DFT results

Crystal & Functional & n-type SBH [eV] \\
\hline
Cr(110) in contact with MgF2(101) & r²SCAN+rVV10 with HSE06 band edges & 2.85 \\